Calculated properties

AuZr₂ (I4/mmm), (001)-oriented surface, Au-terminated, with Zr beneath by r²SCAN -> work function φ 4.55 eV
InZn₂Zr₂ (P4/mbm), (310)-oriented surface by r²SCAN -> work function φ 4.02 eV
SrMg11Ag (C2/m), (110) surface, ending in Mg over Mg and Mg3Ag by r²SCAN -> work function φ 3.58 eV
Er₂Ni₂Sn (P4/mbm), (201)-oriented surface, nonmagnetic calculation by r²SCAN -> work function φ 3.75 eV
YScGe2 (Pmc21), (010) surface, 16.7 Å film by PBEsol -> work function φ 3.52 eV
Ni₄PtZr (F4̄3m), (110)-oriented surface by r²SCAN -> work function φ 4.18 eV
L12 zirconium trialuminide, (111)-oriented surface, 11.8 Å thin film by TASK -> work function φ 4.22 eV; vs measured: ZrAl3 (phase not stated): work function = 3.31 eV (1400 K, approximate)
AlGeRe₂ (P4mm), (110)-oriented surface by r²SCAN -> work function φ 4.45 eV
antiperovskite Ca₃OSn (Pm3̄m), (210)-oriented surface, terminated by a half layer of CaSn, with Ca₂O beneath by r²SCAN -> work function φ 2.96 eV
AlPd₅Si (P4/mmm), (101)-oriented surface, Pd-terminated, with Pd and Pd beneath by r²SCAN -> work function φ 4.40 eV
HgHo (Pm3̄m), (100)-oriented surface, terminated by a half layer of Hg, with Ho beneath by r²SCAN -> work function φ 4.13 eV
Ga₃Sc₅ (I4/mcm), (001)-oriented surface by r2SCAN+rVV10 -> work function φ 4.18 eV
B₂Co₂La (I4/mmm), (101)-oriented surface, B-terminated, with Co beneath by r²SCAN -> work function φ 4.45 eV
AsNbSe₅, two-dimensional (2D) nanosheet by PBEsol (remark: doubtful: the k-mesh, or the interpolation on it, may be too coarse) -> work function φ 4.75 eV
AuCu3-type In₃Y (Pm3̄m), (110)-oriented surface, terminated by a half layer of YIn, with 2 In beneath by r²SCAN -> work function φ 3.69 eV
B₆Co₂₁Ga₂ (Fm3̄m), (111)-oriented surface, terminated by 7 Co, with Co beneath by r²SCAN -> work function φ 4.80 eV
Ag₄Zr, (110) thin film, thickness ≈ 14 Å, indexed as {210} in the underlying cubic cell, Zn substituted for the outermost Ag by HSE06 -> work function φ 4.44 eV
CuSbSr (P6₃/mmc), (101̄2)-oriented surface, CuSb-terminated, with 2 Sr beneath by r2SCAN+rVV10 -> work function φ 3.44 eV
PdPt₂ (I4/mmm), (110)-oriented surface, 3.9 Å thin film by LDA -> work function φ 5.92 eV
Hf2Ti2C3 (C2/m), (31-1) surface by r²SCAN -> work function φ 3.65 eV
CoLa₆Pb₂ (Fm3̄m), (111)-oriented surface, nonmagnetic calculation by r²SCAN -> work function φ 2.68 eV
MoW₃ (Immm), (101)-oriented surface, W-terminated, with Mo beneath by r²SCAN -> work function φ 3.92 eV
C15 CaPt₂ (Fd3̄m), (111)-oriented surface by PBEsol -> work function φ 3.10 eV
TaWB (Cmcm), (110) surface, ending in half a plane of W over Ta by r²SCAN -> work function φ 4.21 eV
Ir₅Y₆ (C2/m), (203̄)-oriented surface by r2SCAN+rVV10 -> work function φ 3.13 eV
Si₄Ta₃Ti₃ (Amm2), (011)-oriented surface, Si-terminated, with Ti, Ti, Si, Ta, Si and Ti beneath by r²SCAN -> work function φ 4.34 eV
AlCu₄Pr (Cmmm), (201)-oriented surface by r²SCAN -> work function φ 3.69 eV
NNiY₂ (Cmcm), (101)-oriented surface, nonmagnetic calculation by r²SCAN -> work function φ 2.90 eV
Hf2AlB6 (P6/mmm), (10-10) surface, 13.9 Å film by mBEEF -> work function φ 4.44 eV
Ge₂Pd₂Yb (I4/mmm), (101)-oriented surface, terminated by a half layer of Yb, with Pd beneath by r²SCAN -> work function φ 3.53 eV
P₄Ru₆Zr (P6̄m2), (101̄0)-oriented surface, terminated by 2 Ru, with P beneath by r²SCAN -> work function φ 4.50 eV
GeSe₂Sn, neutral Ge monovacancy (site 1 of 2) in a sheet, calculated in a cell of 32 atoms by r²SCAN (remark: doubtful) -> work function φ 4.79 eV